crystal  space group  theory  real part of the relative permittivity at 633 nm  imaginary part of the dielectric function at 633 nm
G-phase Nb6Ni16Ge7  -  r²SCAN  -0.80  25
Mg3Au8  C2/m, #12  r²SCAN  -17  10
cubic quadruple perovskite CdMn7O12  -  r2SCAN+U  2.7  2.8
Au5Si  P1, #1  r²SCAN  -9.3  25
Fe7Co  Pmmm, #47  r²SCAN  -1.4  19
Sr4Ti3TaO12  Im-3m, #229  r2SCAN+U  3.5  0.08
La3Rh3Zn  Cmcm, #63  r²SCAN  2.0  23
HfPd3Pt4  Immm, #71  r²SCAN  -7.0  27
Mg2RhAg  P4/mmm, #123  r²SCAN  -6.6  13
V4W3Ru  Pmmm, #47  r²SCAN  -3.3  32
HfRe2  P63/mmc  r²SCAN  -1.6  39
Mg6Zn5  C2/m, #12  r²SCAN  -28  20
Sr2Rh3As2  C2/m, #12  r²SCAN  1.1  15
Mg2B  R-3m, #166  r²SCAN  -25  23
Pd2PtBi4  C2/m, #12  r2SCAN+rVV10  -17  21
Cu6TiNbTe8  P-4m2  r2SCAN+rVV10  17  8.1